thenardite (Na₂SO₄) in Fddd | r2SCAN meta-GGA | distance between the nearest sulfur and oxygen atoms: 1.48 Å | distance between the nearest sodium and oxygen atoms: 2.32 Å
amorphous O₀.₆₆₆₇Hf₀.₃₃₃₃, substitutional Mn on the Hf site, mean over sites | HSE06 hybrid DFT (remark: this method missed its lab check; a learned potential made the glass) | E_t − E_V, vertical transition +1 → 0: 3.41 eV | vertical CTL (+1 → 0) depth from the CBM: 2.18 eV | E_t − E_V, vertical transition 0 → -1: 3.31 eV | vertical CTL (0 → -1) depth from the CBM: 2.31 eV | E_t − E_V, vertical transition -1 → 0: 0.26 eV | vertical CTL (-1 → 0) depth from the CBM: 5.36 eV
La3Ga8 in Immm | r2SCAN meta-GGA | atomic volume: 22.1 Å^3/atom
BaAlSn in P-6m2 | r2SCAN meta-GGA | ΔE_f: -0.56 eV per atom
Mg₄NiAg in P4/mmm | r2SCAN meta-GGA | unscreened Drude plasma energy: 6.68 eV | smallest principal Drude plasma energy ħω_p: 6.53 eV | position of the lowest plasmon resonance: 11.02 eV | plasmonic figure of merit −ε′/ε″ at 633 nm: 0.32 | solar absorptance α_s (opaque): 27 % | visible light transmittance of a 10 nm film: 18 %
ZrPtO₄ in I4₁md | TM | ΔE_f: -1.95 eV per atom
YSb3 in Pmm2 | r2SCAN+rVV10 | unscreened Drude plasma energy: 1.89 eV | smallest principal Drude plasma energy ħω_p: 0.72 eV | position of the lowest plasmon resonance: 14.90 eV | solar absorptance α_s (opaque): 41 % | visible light transmittance of a 10 nm film: 16 % | hyperbolic window width: 0.14 eV
PbCd₇Be₈Te₁₆ in P-4, (100)-oriented surface | r2SCAN+rVV10 | specific surface energy: 0.37 J/m²
Ca₂MnZrO₆ in P2₁/c | HSE06 hybrid DFT | calculated bandgap energy: 3.67 eV
CaPt₂Bi₂ in P2₁/m | r2SCAN+rVV10 | N_3d(E_F) of Ca in states/(eV·Ca atom): 0.21 | N_5d(E_F) of Pt in states/(eV·Pt atom): 0.30 | N_6s(E_F) of Bi in states/(eV·Bi atom): 0.042 | N_6p(E_F) of Bi in states/(eV·Bi atom): 0.51
LaCu₃Co₄O₁₂ in Im-3 | r2SCAN+U | √⟨u²⟩ per Cartesian component for La at 298 K: 0.052 Å | √⟨u²⟩ per Cartesian component for Cu at 298 K: 0.053 Å | √⟨u²⟩ per Cartesian component for Co at 298 K: 0.048 Å | √⟨u²⟩ per Cartesian component for O at 298 K: 0.065 Å
Pd4NiCuSn2 in Pmmm, +4.5% shear strain between [010] and [001] | HISS | density of states N(E) averaged over approximately E_F ± 0.2 eV: 0.305 states/eV per atom | elastic strain energy: 6.524 meV atom⁻¹ | stress in shear: 3.069 GPa